OFR2 run on BaAu2Al2 (P4/nmm, tetragonal) finished: near-Fermi-level density of states (DOS, window half-width ≈ 0.4 eV) = 0.572 states/eV per atom
r2SCAN meta-GGA run on Sc2HfZr6 (C2/m, monoclinic) finished: principal component of the electric field gradient at the scandium site = -1.48 ×10²¹ V/m², asymmetry parameter of the electric field gradient at Sc = 0.53, absolute value of the nuclear quadrupole coupling constant of scandium = 7.89 MHz, frequency of the uppermost Sc NQR line = 1.64 MHz, principal component of the electric field gradient at the hafnium site = 15.7 ×10²¹ V/m², asymmetry parameter of the electric field gradient at Hf = 0.25
r2SCAN+rVV10 run on Ba2ZnP2 (Ibam, orthorhombic), T = 300 K finished: median mean free path of heat-carrying phonons = 37 nm, median group velocity of heat-carrying phonons = 2.0 km/s, median lifetime of the phonons responsible for heat conduction = 15 ps
r2SCAN meta-GGA run on Rh4Ir4Pt5 (I4/m) finished: bare conduction-electron plasma energy Ep = 5.62 eV, smallest eigenvalue of the unscreened plasma frequency tensor = 5.26 eV, localised surface plasmon Q factor (−ε1/ε2) for 633 nm light = 1.0, solar absorptance of an opaque sample = 17 %, daylight transmittance of a 10 nm film = 11 %, bandwidth of hyperbolic dispersion = 0.00 eV
DFT (PBEsol) run on TiMoSi3C5 (P3m1), +2% biaxial strain in the (0001) plane, other dimensions held finished: lowest ω_opt(Γ) (< 0 if imaginary) = 76.29 1/cm
r2SCAN+U run on CoAuO2 (P6_3/mmc, hexagonal), (20-21) face, spin polarization neglected (remark: may be polar) finished: E_surf = 1.51 J m⁻²
rev-vdW-DF2 run on ZrW2SeS5 (Cm, monoclinic) finished: near-Fermi-level density of states (DOS, window half-width ≈ 0.2 eV) = 0.605 states/eV per atom
r2SCAN meta-GGA run on La4YSc (Cmmm, orthorhombic) finished: cohesion energy = 3.94 eV atom⁻¹, crystal density = 5.43 g/cm³
r2SCAN meta-GGA run on Na3Sr(CO3)(PO4) (P2_1, monoclinic) (remark: signs depend on the cell's orientation) finished: lattice-mediated part of the Pockels coefficient r22 = 1.46 pm/V, lattice-mediated part of the Pockels coefficient r41 = -0.47 pm/V, lattice-mediated part of the Pockels coefficient r32 = 0.21 pm/V, lattice-mediated part of the Pockels coefficient r61 = -0.51 pm/V, lattice-mediated part of the Pockels coefficient r63 = -0.32 pm/V, lattice-mediated part of the Pockels coefficient r52 = 0.25 pm/V
GW (G0W0@PBE) run on AgNCO (P2_1/m, monoclinic) finished: calculated band gap = 4.88 eV
DFT (PBEsol) run on VGeP (P4/nmm, tetragonal), using the TaGeP cell parameters (remark: without LO-TO splitting) finished: highest Γ-point phonon frequency = 338 1/cm
rVV10 run on BaBi2S4 (R-3m, rhombohedral) finished: mean atomic volume = 28.5 Å³/atom
HSE06 hybrid DFT run on ordered AgIn0.5Ga0.5Se2 (I-4, tetragonal), nitrogen incorporated on the selenium sublattice finished: ε(-/0) − Ev = 0.19 eV, Ec − ε(-/0) = 1.00 eV
r2SCAN+D3(BJ)-ATM run on ordered W0.25Mo0.75SeTe (Cm, monoclinic), ultrathin sheet, 1 layer thick finished: cleavage energy = 0.35 J m⁻²
HSE06 hybrid DFT run on CdIrF6 (R-3), on the lattice of HgIrF6 finished: magnetic moment per atom = 0.12 Bohr magnetons per atom
r2SCAN meta-GGA run on Y5Pt4 (Pnma, orthorhombic) (remark: metallic, and in good metals electrons carry most of the heat) finished: Pugh's ratio B/G = 5.13, longitudinal sound velocity = 3.47 km/s, shear wave velocity = 1.37 km/s, average sound velocity = 1.55 km/s, Debye temp. = 162 K, minimal lattice thermal conductivity (k_min) = 0.43 W/(m·K)
r2SCAN+rVV10 run on Ca4As2Te (Fd-3m, cubic) finished: Bader partial charge averaged over Ca sites = 1.44 e, Bader partial charge averaged over As sites = -2.11 e, Bader partial charge averaged over Te sites = -1.54 e
DFT (PBEsol) run on Rb2SrZn2SeS3 (Cm, monoclinic) finished: effective mass of electrons = 0.26 m₀
HSE06 hybrid DFT run on Sr2SbBr, (001) film, about 10 Å thick ({100} on the underlying cubic axes), with P for the outermost Sb finished: ionization potential = 3.76 eV
HSE06 hybrid DFT run on PtAsP (P213), (110) surface, ending in As over Pt2AsP, from the bulk band edges finished: surface ionization potential = 5.31 eV
r2SCAN meta-GGA run on alpha-LiAlO2 (R-3m, rhombohedral), T = 300 K finished: median heat-carrier speed in the least thermally conductive direction = 4.1 km/s, median lifetime of phonons carrying heat along the worst-conducting direction = 4.9 ps
HSE06+D3(BJ) run on C3H5N3O4 (Cc, monoclinic) finished: calculated band gap = 5.22 eV
DFT (PBEsol) run on orthorhombic CsPbBr3 (Pnma, orthorhombic) finished: polycrystalline shear modulus in the Voigt-Reuss-Hill approximation = 7.28 GPa, isotropic Young's modulus in the Voigt–Reuss–Hill (VRH) scheme = 18.84 GPa, ν (Hill average) = 0.294, polycrystalline longitudinal elastic wave velocity vl = 2.181 km/s, transverse wave speed cT in a polycrystalline solid = 1.178 km/s [lab value: Young's modulus = 15.8 GPa]
r2SCAN meta-GGA run on Ca2PtSi2 (C2/m, monoclinic), (2 0 -1) face finished: E_vac − EF = 2.47 eV